In3AlN3Sb (Cm, no. 8); PBEsol; unit-cell volume (16 atoms): 280.1 Å³
Rh2GaAl (P4/mmm, no. 123); r²SCAN; unit-cell volume: 53.40 Å³; number of formula units Z: 1
MgTaO2 (C2/m); vdW-DF-C09; unit-cell volume (Z = 2): 80.12 Å³; volume per atom: 10.01 Å³
Ta4Co2C (Fd-3m); PBE; unit-cell volume: 1584 Å³; number of formula units Z: 16; volume per atom: 14.14 Å³
SnAs (P63/mmc, no. 194); PBEsol (remark: doubtful: two programs disagree under PBEsol); unit-cell volume (4 atoms): 113.1 Å³
Y2ZrMoO8 (P4/nbm, no. 125); HSE06; unit-cell volume (24 atoms): 299.0 Å³; volume per atom: 12.46 Å³
TiOs2Ge (Fm-3m); MS-PBEl; unit-cell volume (Z = 4): 224.1 Å³
Zr2FePtBi2 (I-42d, no. 122); r²SCAN; unit-cell volume (Z = 4): 512.6 Å³
Ru3Ge4 (R-3m); PBEsol; unit-cell volume (hexagonal axes): 333.9 Å³; number of formula units Z: 3
In3ScAl2N6 (P31m, no. 157); AM05; unit-cell volume: 163.6 Å³; number of formula units Z: 1
NdPt2 (Fd-3m); r2SCAN-L; unit-cell volume: 476.2 Å³; number of formula units Z: 8; volume per atom: 19.84 Å³
LaMnIrSi2 (I-4m2); r²SCAN; unit-cell volume (10 atoms): 176.9 Å³; volume per atom: 17.69 Å³